First-principles data

r²SCAN+rVV10 gives TiO(IO3)2 in Cmc21 a ⟨q_Bader⟩(Ti) of 2.36 e, a ⟨q_Bader⟩(I) of 2.76 e and a ⟨q_Bader⟩(O) of -1.13 e.

r²SCAN+rVV10 gives In4SnBi2Te (indium tin bismuth telluride) in No. 111 a shear modulus of 17 GPa and a Young's modulus of elasticity of 45 GPa.

a learned potential predicts that a-Ge11.5As24Se38.7S25.8 has a mass density ρ_m of 3.576 g/cm3, an atomic number density of 33.05 atoms/nm³ and an average coordination of 2.476.

r2SCAN gives the Sc-Rh-Ir compound Sc3Rh2Ir in No. 164 a compression modulus of 160 GPa.

r2SCAN predicts that MgCo6GaC2 (magnesium cobalt gallium carbide) in No. 225 has a compression modulus of 206 GPa.

r²SCAN-L predicts that Cs2WO2S2 in No. 15 (-2.25% biaxial strain in the (001) plane, other dimensions held) has a theoretical band gap of 2.9 eV.

r2SCAN predicts that Na2ScSbTe4 in No. 10 has a θ_D^el of 217.3 K.

r2SCAN predicts that the Sc-Ni-Al compound Sc3Ni2Al4 in No. 174 has a volume per atom of 17 Å3/atom.

r²SCAN+U gives a neutral Al vacancy in AlMoO(PO4)2 in P4/ncc (Al-rich) a net magnetic moment change Δμ of 1 Bohr magnetons.

r2SCAN predicts that Mg3VO4 (magnesium vanadium oxide) in No. 13 has an average spin moment m_s per V site including the moments it induces of 2.84 Bohr magnetons.

MS-B86bl gives Mn6FeGaO2 (manganese iron gallium oxide) in No. 225 a mean density of states in a window of roughly ±0.2 eV centred on E_F of 0.426 states/eV per atom, a DOS spin polarization near E_F of 8.87 % and a maximum spin magnetic moment on a single atom of 3.246 Bohr magnetons.

r2SCAN gives the Ca-Mg-Rh compound CaMg3Rh in No. 11 a Rh 4d electron count per atom (filled states) of 9.1 and an E_F-referenced center of mass of the occupied Rh 4d partial DOS of -1.94 eV.